Calculated properties

| compound | symmetry | system | functional | remark | result |
|---|---|---|---|---|---|
| Rb3Ta3O6(BO3)2 | P-62m | - | HSE06 | - | calculated band gap 4.16 eV |
| La2MoO5 | I4/m, #87 | - | r2SCAN+U | - | nearest neighbours (Mo–O) 1.92 Å; nearest neighbours (La–O) 2.42 Å |
| Cs2H2SSe | Pm, #6 | - | SevenNet-l3i5 (machine-learned potential) | doubtful: it relaxed to a cell whose proportions differ from the given one's by over 8% | lowest optical phonon at the zone centre (negative if imaginary) 25.22 cm⁻¹ |
| wurtzite ZnO | P63mc | In on Zn's site next to Na on Zn's site | HSE06 | shallow levels aren't counted | only stable charge 0 e |